Computed values

PET-OMat-S (machine-learned potential) predicts that Co₃Ni₃Cu₂ [Pmm2] has a volume of the conventional unit cell of 88.53 Å³, a number of formula units Z of 1 and a volume per atom of 11.07 Å³.
DFT (PBEsol) gives Co₄PdFe [Pmm2] a unit cell volume of 68.12 Å³ and a number of formula units Z of 1.
r2SCAN meta-GGA gives BiSc₃Ti₅O₁₆ [C2/m] a volume of the conventional unit cell of 1280 Å³, a number of formula units Z of 4 and a volume per atom of 12.80 Å³.
PET-OMat-S (machine-learned potential) predicts that YbFe₂O₄ [C2/m] has a volume of the unit cell of 177.9 Å³, a number of atoms in the cell of 14 and a volume per atom of 12.71 Å³.
r2SCAN meta-GGA gives LaGdFe₂O₆ [Pm] a unit cell volume (Z = 1) of 124.0 Å³.
r2SCAN meta-GGA predicts that cadmium pyrovanadate [Fd3̄m] has a unit-cell volume of 977.7 Å³ and a number of atoms in the cell of 88.
PET-OMat-S (machine-learned potential) gives Co2Ag3Cu11 [P3m1] a cell volume V (Z = 1) of 207.3 Å³ and a volume per atom of 12.96 Å³.
DFT (PBEsol) predicts that SrAuP [P6̄m2] has a unit cell volume of 67.85 Å³ and a number of atoms in the cell of 3.
r2SCAN meta-GGA gives SrSn4Se4S [Immm] a cell volume (Z = 2) of 551.6 Å³.
r2SCAN+rVV10 predicts that Cs₇AsTe₂ [P6₃/mmc] has a unit-cell volume of 1074 Å³ and a number of atoms in the cell of 20.
DFT (PBEsol) predicts that PrScPt2Ge2 [C2/m] has a volume of the conventional unit cell of 224.9 Å³ and a number of formula units Z of 2.
r2SCAN meta-GGA predicts that ScAsS₄ [I4̄] has a volume of the unit cell (12 atoms) of 314.3 Å³.
r2SCAN+rVV10 predicts that Sr₂BeSbAs [I4₁22] has a volume of the unit cell of 1088 Å³ and a number of atoms in the cell of 40.
r2SCAN meta-GGA predicts that Ba₃RhAu [P2₁/m] has a conventional cell volume (Z = 2) of 384.4 Å³.
PBEsol, at 300 K with vibrations, on the crystal relaxed again in that gives beryl (Be₃Al₂Si₆O₁₈) a unit cell volume of 687.9 Å³ and a number of formula units Z of 2.
BLYP predicts that CsRbPdH₄ [P4̄n2] has a cell volume of 351.2 Å³ and a number of atoms in the cell of 14.
r2SCAN meta-GGA predicts that ScVSn [P4/nmm] has a unit cell volume of 123.4 Å³, a number of formula units Z of 2 and a volume per atom of 20.57 Å³.
HSE06 hybrid DFT predicts that La5YSc4Al5SiO23N [C2] has a volume of the unit cell of 2014 Å³ and a number of formula units Z of 4.
r2SCAN+rVV10 predicts that NaMo2O4 [P-1] has a unit cell volume (14 atoms) of 167.3 Å³.
PET-OMat-S (machine-learned potential) gives dimanganese arsenide [P4/nmm] a volume of the unit cell of 83.18 Å³, a number of atoms in the cell of 6 and a volume per atom of 13.86 Å³.
PET-OMAD-S+D3(BJ) (machine-learned potential) predicts that CdPbSSe [P3m1] has a volume of the conventional unit cell of 121.4 Å³, a number of atoms in the cell of 4 and a volume per atom of 30.35 Å³.
DFT (PBEsol) predicts that Mg₂HfGe₃O₁₀ [Cm] has a unit cell volume of 364.0 Å³ and a number of atoms in the cell of 32.
HSEsol gives MgCdPN3 [P21] a unit cell volume (12 atoms) of 137.5 Å³.
DFT (PBE) gives TiTaAlC [P6̄m2] a unit cell volume of 227.7 Å³, a number of formula units Z of 4 and a volume per atom of 14.23 Å³.
PET-OMAD-S (machine-learned potential) predicts that gallium(III) phosphide [P4₂/mnm] has a conventional cell volume of 169.4 Å³ and a number of atoms in the cell of 8.
r2SCAN meta-GGA gives Co₃Ga [I4/mmm] a unit cell volume (Z = 2) of 91.33 Å³.
DFT (PBEsol) gives Cd₃Be₂Se₂Te₃ [R3m] a conventional cell volume (hexagonal axes, 30 atoms) of 805.8 Å³ and a volume per atom of 26.86 Å³.
DFT (PBEsol) predicts that MgZnSe2 [R3m] has a cell volume V (hexagonal axes, 12 atoms) of 291.1 Å³ and a volume per atom of 24.26 Å³.
r2SCAN meta-GGA gives scandium zirconate [P1̄] a unit cell volume (Z = 1) of 223.1 Å³.
BLYP predicts that Rb₃KS₂ [P4̄m2] has a unit cell volume of 245.0 Å³ and a number of atoms in the cell of 6.
DFT (PBEsol) gives InAlP₂ [P4̄m2] a unit cell volume of 182.3 Å³, a number of formula units Z of 2 and a volume per atom of 22.78 Å³.
PET-OMat-S (machine-learned potential) predicts that BaCa₂Bi₂ [P3̄m1] has a unit cell volume of 208.2 Å³ and a number of atoms in the cell of 5.